DFT results

According to DFT-HSE06, Ti_Zr-C_O in monoclinic zirconia (P2₁/c) has an Eb (Fermi level in the middle of the gap, energy cost of separating the pair) of 1.20 eV and an Eb (neutral pair from neutral constituents, energy cost of separating the pair) of 0.96 eV.